Computed values

hP6-WB2, spin-orbit: if heavy by the bands' velocities (r²SCAN, with PBEsol's spin-orbit correction) -> plasma energy in r2SCAN, with any correction for spin-orbit coupling 3.15 eV